Calculated properties

[r2SCAN+rVV10 shifted to the HSE06 gap] SrCaAuAs in F-43m: static index of refraction (electronic only) = 4.86, electronic dielectric constant = 23.6, index of refraction n for 589 nm light = 3.60, direct absorption onset at α = 1 μm⁻¹ = 0.89 eV, computed absorption onset relative to the band gap = 0.24 eV, direct absorption onset at α = 10 μm⁻¹ = 1.05 eV
[r2SCAN shifted to the HSE06 gap] MnMo2S4 in C2/m: static index of refraction (electronic only) = 3.94, electronic dielectric constant = 15.5, index of refraction n for 589 nm light = 3.75, zero-frequency electronic birefringence Δn(0) = 1.218, 589 nm birefringence = 1.310, direct absorption onset at α = 1 μm⁻¹ = 1.11 eV
[r2SCAN shifted to the HSE06 gap] Pb3(SeO3)2Cl2 in C2/c: static index of refraction (electronic only) = 2.08, electronic dielectric constant = 4.33, index of refraction n for 589 nm light = 2.14, zero-frequency electronic birefringence Δn(0) = 0.139, 589 nm birefringence = 0.153, ν_d = 24
[r2SCAN+rVV10 shifted to the HSE06 gap] TlGa3I4 in Cmmm: static index of refraction (electronic only) = 2.72, electronic dielectric constant = 7.42, index of refraction n for 589 nm light = 3.14, zero-frequency electronic birefringence Δn(0) = 0.008, 589 nm birefringence = 0.011, direct absorption onset at α = 1 μm⁻¹ = 2.12 eV
[r2SCAN+rVV10 shifted to the HSE06 gap] Li2BaGeTeS3 in Cm: static index of refraction (electronic only) = 2.28, electronic dielectric constant = 5.20, index of refraction n for 589 nm light = 2.40, zero-frequency electronic birefringence Δn(0) = 0.099, 589 nm birefringence = 0.130, direct absorption onset at α = 1 μm⁻¹ = 3.35 eV
[r2SCAN shifted to the HSE06 gap + spin-orbit coupling] BiAuS2 in R-3m: static index of refraction (electronic only) = 3.10, electronic dielectric constant = 9.58, index of refraction n for 589 nm light = 4.05, zero-frequency electronic birefringence Δn(0) = 0.273, 589 nm birefringence = 0.322, direct absorption onset at α = 1 μm⁻¹ = 1.76 eV
[r2SCAN+U shifted to the HSE06 gap] MnGeF6 in Fm-3m: static index of refraction (electronic only) = 1.41, electronic dielectric constant = 1.98, index of refraction n for 589 nm light = 1.41, ν_d = 67, direct absorption onset at α = 1 μm⁻¹ = 5.71 eV, computed absorption onset relative to the band gap = 0.76 eV
[r2SCAN shifted to the HSE06 gap + spin-orbit coupling] KBiSn2Br8 in P2/m: static index of refraction (electronic only) = 2.30, electronic dielectric constant = 5.28, index of refraction n for 589 nm light = 2.87, zero-frequency electronic birefringence Δn(0) = 0.161, 589 nm birefringence = 0.644, direct absorption onset at α = 1 μm⁻¹ = 1.95 eV
[r2SCAN shifted to the HSE06 gap + spin-orbit coupling] Ca2BiSbO6 in R-3: static index of refraction (electronic only) = 2.12, electronic dielectric constant = 4.48, index of refraction n for 589 nm light = 2.20, zero-frequency electronic birefringence Δn(0) = 0.091, 589 nm birefringence = 0.102, ν_d = 16
[r2SCAN shifted to the HSE06 gap] AgNb(AsO4)2 in P-3m1: static index of refraction (electronic only) = 1.94, electronic dielectric constant = 3.75, index of refraction n for 589 nm light = 1.99, zero-frequency electronic birefringence Δn(0) = 0.071, 589 nm birefringence = 0.075, ν_d = 26
[r2SCAN+rVV10 shifted to the HSE06 gap] GaSe2 in P-1: static index of refraction (electronic only) = 2.61, electronic dielectric constant = 6.83, index of refraction n for 589 nm light = 2.82, zero-frequency electronic birefringence Δn(0) = 0.305, 589 nm birefringence = 0.396, direct absorption onset at α = 1 μm⁻¹ = 1.60 eV
[r2SCAN shifted to the HSE06 gap] filled β-cristobalite-type CsTaN2 in Fd-3m: static index of refraction (electronic only) = 2.31, electronic dielectric constant = 5.34, index of refraction n for 589 nm light = 2.48, ν_d = 9.1, direct absorption onset at α = 1 μm⁻¹ = 3.16 eV, computed absorption onset relative to the band gap = 0.02 eV
[r2SCAN+rVV10 shifted to the HSE06 gap] K3Ce2TiSe6 in C2/m: static index of refraction (electronic only) = 2.20, electronic dielectric constant = 4.82, index of refraction n for 589 nm light = 2.35, zero-frequency electronic birefringence Δn(0) = 0.169, 589 nm birefringence = 0.252, direct absorption onset at α = 1 μm⁻¹ = 2.25 eV
[r2SCAN+U shifted to the HSE06 gap] KU(BO3)2 in R-3: static index of refraction (electronic only) = 1.76, electronic dielectric constant = 3.10, index of refraction n for 589 nm light = 1.79, zero-frequency electronic birefringence Δn(0) = 0.131, 589 nm birefringence = 0.144, ν_d = 34
[r2SCAN+rVV10 shifted to the HSE06 gap] CuZn2GaTe4 in I-42m: static index of refraction (electronic only) = 2.93, electronic dielectric constant = 8.58, index of refraction n for 589 nm light = 3.43, zero-frequency electronic birefringence Δn(0) = 0.029, 589 nm birefringence = 0.086, direct absorption onset at α = 1 μm⁻¹ = 1.82 eV
[r2SCAN shifted to the HSE06 gap] Mg3SiO4F2 in Pnma: static index of refraction (electronic only) = 1.55, electronic dielectric constant = 2.39, index of refraction n for 589 nm light = 1.56, zero-frequency electronic birefringence Δn(0) = 0.015, 589 nm birefringence = 0.015, ν_d = 88 [experiment: refractive index 1.573 (norbergite, at 589 nm)]
[r2SCAN shifted to the HSE06 gap] disodium cyanamide (Na2CN2) in C2/m: static index of refraction (electronic only) = 1.71, electronic dielectric constant = 2.94, index of refraction n for 589 nm light = 1.75, zero-frequency electronic birefringence Δn(0) = 0.538, 589 nm birefringence = 0.580, ν_d = 33
[r2SCAN+rVV10 shifted to the HSE06 gap] Rb3USn2S6 in C2/m: static index of refraction (electronic only) = 2.54, electronic dielectric constant = 6.47, index of refraction n for 589 nm light = 2.97, zero-frequency electronic birefringence Δn(0) = 0.372, 589 nm birefringence = 0.761, direct absorption onset at α = 1 μm⁻¹ = 1.95 eV
[r2SCAN+rVV10 shifted to the HSE06 gap] NaMgInCl6 in P-31c: static index of refraction (electronic only) = 1.74, electronic dielectric constant = 3.01, index of refraction n for 589 nm light = 1.76, zero-frequency electronic birefringence Δn(0) = 0.019, 589 nm birefringence = 0.021, ν_d = 41
[r2SCAN+U shifted to the HSE06 gap] AgNi2GaF8 in Cmmm: static index of refraction (electronic only) = 1.56, electronic dielectric constant = 2.43, index of refraction n for 589 nm light = 1.57, zero-frequency electronic birefringence Δn(0) = 0.030, 589 nm birefringence = 0.035, ν_d = 44
[r2SCAN+rVV10 shifted to the HSE06 gap] C9H8N3O5SV in P21/m: static index of refraction (electronic only) = 2.36, electronic dielectric constant = 5.58, zero-frequency electronic birefringence Δn(0) = 1.368, 589 nm birefringence = 1.729, direct absorption onset at α = 1 μm⁻¹ = 1.41 eV, computed absorption onset relative to the band gap = 0.00 eV
[r2SCAN+rVV10 shifted to the HSE06 gap] C10H8N4O14SYb2 in C2/c: static index of refraction (electronic only) = 1.65, electronic dielectric constant = 2.71, index of refraction n for 589 nm light = 1.66, zero-frequency electronic birefringence Δn(0) = 0.212, 589 nm birefringence = 0.224, ν_d = 46
[r2SCAN+U shifted to the HSE06 gap] CaCrO3 in P-1: static index of refraction (electronic only) = 2.59, electronic dielectric constant = 6.71, index of refraction n for 589 nm light = 3.09, zero-frequency electronic birefringence Δn(0) = 0.498, 589 nm birefringence = 1.100, direct absorption onset at α = 1 μm⁻¹ = 2.20 eV
[r2SCAN shifted to the HSE06 gap] NaCuMnSe2 in P3m1: static index of refraction (electronic only) = 2.49, electronic dielectric constant = 6.20, index of refraction n for 589 nm light = 2.75, zero-frequency electronic birefringence Δn(0) = 0.083, 589 nm birefringence = 0.108, direct absorption onset at α = 1 μm⁻¹ = 1.81 eV